r²SCAN+D3(BJ) predicts that hcp elemental silver has a volume of the unit cell of 33.91 Å³ and a number of atoms in the cell of 2.

PBEsol gives cubic ordered Mg0.75Hg0.25Se [P-43m] a volume of the conventional unit cell of 214.4 Å³ and a number of atoms in the cell of 8.